First-principles data

With r2SCAN meta-GGA, we obtain for Tb2Fe2Si2C in C2/m a number of 5d electrons per terbium atom in filled states of 2.2, a number of 3d electrons per iron atom in filled states of 6.9, an E_F-referenced center of mass of the occupied Fe 3d partial DOS of -2.38 eV, a number of 3p electrons per silicon atom in filled states of 3.0, an E_F-referenced center of mass of the occupied Si 3p partial DOS of -3.10 eV and a number of 2p electrons per carbon atom in filled states of 3.2.
With r2SCAN+rVV10 shifted to the HSE06 gap, we obtain for triclinic C₂₃H₂₈NO₃P in P1 a static index of refraction (electronic only) of 1.71, an ion-clamped dielectric constant of 2.92, a n(589 nm) of 1.75, a Δn (long-wavelength limit) of 0.148, a birefringence Δn at 589 nm of 0.180 and an Abbe's number of 25.
With r2SCAN meta-GGA, we obtain for monoclinic Ta-Pd-Cu compound TaPd₄Cu in C2/m a free-carrier plasma frequency of 4.06 eV, an RMS Fermi velocity of 4.74 ×10⁵ m/s, a resistivity–mean free path product (ρλ) of 14.9 ×10⁻¹⁶ Ω m², a smallest principal plasma frequency of 3.91 eV, a plasma frequency along the direction where it is highest of 4.28 eV and an electrical resistivity times electron mean free path (ρ·λ) for transport along the best axis of 12.9 ×10⁻¹⁶ Ω m².
With r2SCAN with HSE06 band edges, we obtain for Nb replacing Ti (Nb_Ti) in karrooite (MgTi₂O₅) (remark: further charges may be stable) a donor level (+/0) above E_v of 4.04 eV.
With HSE06 hybrid DFT, we obtain for the Bi 4f7/2 core level of Bi3SbTe6 in R-3m a binding energy relative to the valence band maximum of 156.31 eV.
Calculations on V2O3 in C2/c with r2SCAN+U and HSE06 yield a highest polar longitudinal optical phonon frequency of 767 cm-1.
With r2SCAN meta-GGA, we obtain for orthorhombic tantalum osmium iridium silicide (Ta₂OsIrSi₂) in Pmc2₁ a formation energy from the elements of -0.74 eV atom⁻¹.
With HSE06+SOC, we obtain for electrons in the conduction band of tetragonal Ba₄BiSbO in I4mm a Seebeck coefficient (1e+18 cm⁻³ doping, 300 K) of -322 μV/K, a Seebeck coefficient (1e+19 cm⁻³ doping, 300 K) of -144 μV/K and a Seebeck coefficient (1e+20 cm⁻³ doping, 300 K) of -47 μV/K.
With Boltzmann equation in r2SCAN, we obtain for monoclinic Cu₂HgGeTeS₃ in Cm (temperature: 300) a BTE-calculated mean phonon thermal conductivity κ_ph at 300 K using the r²SCAN functional of 1.22 W m⁻¹ K⁻¹, a worst-direction phonon thermal conductivity k_ph at 300 K (Boltzmann transport, r2SCAN) of 0.96 W m⁻¹ K⁻¹, an anisotropy factor κ_lat(max)/κ_lat(min) at T = 300 K from the BTE with the r2SCAN meta-GGA of 1.41, an average phonon linewidth-to-frequency ratio at 300 K from the Boltzmann transport equation with r2SCAN of 4.18 % and a coherence fraction κ_C/(κ_P + κ_C) at 300 K from r2SCAN BTE calculations of 8.05 %.
Calculations on electrons in Cs2GeF6 in Fm-3m with r2SCAN+SOC yield a maximum power factor divided by relaxation time at 300 K of 3.2 ×10¹⁰ W/(m K² s), a maximum power factor divided by relaxation time at 600 K of 8.8 ×10¹⁰ W/(m K² s) and a maximum power factor divided by relaxation time at 900 K of 16 ×10¹⁰ W/(m K² s).
Calculations on a disordered solid solution of HfₓZr₁₋ₓSe₂ (x = 0.63) in P-3m1 with HSE06 hybrid DFT yield a computed band gap with SOC of 0.90 eV, a computed minimum direct band gap over the sampled k-points of 2.04 eV and a computed band-gap bowing of 0.09 eV.
Calculations on CsRbTeSe in P3m1 with r2SCAN+rVV10 shifted to the HSE06 gap yield a refractive index for 589 nm light polarised normal to the c axis of 1.91 and a refractive index at 589 nm for light polarized along c of 2.46.
With rVV10, we obtain for monoclinic HfV₃S₃Se₅ in Pm a bulk modulus K of 39 GPa.
Calculations on tetragonal Zr-Ti-Pt compound Zr₂TiPt₉ in P4/mmm with r2SCAN meta-GGA yield a computed band gap with SOC of 0.00 eV.
With r2SCAN+rVV10, we obtain for tetragonal CsScCl₂F₂ in P4/mmm a hull distance of 18 meV per atom, a cohesive energy (E_coh) of 4.84 eV atom⁻¹ and a ρ of 3.30 g/cm³.
Calculations on triclinic rubidium cobalt neptunium nitride (RbCoNpN₃) in P-1 with r2SCAN shifted to the HSE06 gap yield a computed absorption threshold measured from the band-gap energy of 0.05 eV, a direct absorption onset at α = 10 μm⁻¹ of 1.04 eV, an α at 589 nm (direct transitions only) of 27 per μm and a photovoltaic efficiency limit of a 0.5 μm film from direct optical transitions of 29.7 %.
With r2SCAN meta-GGA, we obtain for triclinic Co-Ni-Rh compound Co₄NiRh in P-1 a formation energy from the elements of 0.02 eV atom⁻¹.
Calculations on rhombohedral potassium calcium zirconium oxide (K₂CaZr₃O₈) in R3m with r2SCAN meta-GGA yield a d_NN(Zr–O) of 2.10 Å, a d_NN(Ca–O) of 2.23 Å and a d_NN(K–O) of 2.58 Å.
With r2SCAN meta-GGA, we obtain for SrRh4As3 in P4/mmm a bulk modulus K of 108 GPa.
Calculations on orthorhombic barium lanthanum selenide (Ba₂La₂Se₅) in Cmce with r2SCAN+rVV10 yield an occupied Se 4p band centre relative to the VBM of -1.69 eV.
With PET-OMat-S (machine-learned potential), we obtain for Ca3Ag2In in P4/mmm a Hill-averaged shear modulus G_H of 18.13 GPa, an E_Hill of 46.47 GPa, a C11 of 52.20 GPa, a C12 of 22.46 GPa, a C13 of 28.95 GPa and a C33 of 54.90 GPa.
With HSE06 hybrid DFT, we obtain for the (010) triclinic LaAg(SeO₄)₂ surface in P-1 (O termination above O and AgO, from the bulk band edges) an E_vac − E_CBM of 3.74 eV.
Calculations on orthorhombic Ag₃NbTe₂S₂ in Cmm2 with r2SCAN+rVV10 yield a hull distance of 137 meV per atom, a cohesive energy (E_coh) of 3.82 eV atom⁻¹, a ρ of 5.26 g/cm³ and a spin-orbit-corrected formation energy per atom of -0.388 eV atom⁻¹.
With HSE06 hybrid DFT, we obtain for tetragonal strontium manganese cobalt phosphide (SrMnCoP₂) in I-4m2 a computed single-spin-channel band gap of 1.07 eV.
With r2SCAN meta-GGA, we obtain for orthorhombic zirconium telluride (Zr₂Te) in Cmcm (under biaxial strain of -3% in the (010) plane) a density of states within about 0.2 eV of the Fermi energy of 0.566 states/eV per atom, an E_strain of 24.38 meV per atom and an average in-plane normal stress (+ tensile, − compressive) of -6.058 GPa.
With vdW-DF-C09, we obtain for cubic calcium aluminum oxide (Ca₃AlO) in Pm-3m a lowest q = 0 optical phonon frequency ν_opt (minus sign if imaginary) of 148.0 cm-1.
With r2SCAN meta-GGA, we obtain for tetragonal Fe-Ga-Al compound FeGa₄Al in I4/mcm a magnetization M of 0.28 μB per atom.
Calculations on Ge replacing As (Ge_As) in monoclinic barium arsenide (Ba₃As₁₄) in P2₁/c (crystallographic site 4e, x/a = 0.29, y/b = 0.5, z/c = 0.19) with HSE06 hybrid DFT yield a transition level (+/-) above E_v of 0.48 eV and a transition level (+/-) below E_c of 1.28 eV.
With r2SCAN meta-GGA, we obtain for cubic Ac-Sn compound AcSn₃ in Fm-3m a formation energy from the elements of -0.50 eV atom⁻¹.
Calculations on an YB₄(100)/Cu₂GeTe₃(101) junction with r2SCAN+rVV10 yield an ideal work of separation of 2.03 J m⁻², a minimum interfacial distance of 2.00 Å and a contact potential difference (CPD) of -0.894 eV.
With r2SCAN with the coupling to phonons, we obtain for rhombohedral zirconium titanium nitride (Zr₃TiN₄) in R-3m a Sommerfeld constant from r2SCAN with any spin-orbit coupling correction included of 11.96 mJ/(mol K²).
With r2SCAN meta-GGA, we obtain for the (001) surface plane of orthorhombic sodium strontium zinc oxide (NaSr₅Zn₆O₁₂) in Pmn2₁ a surface formation energy of 1.03 J m⁻².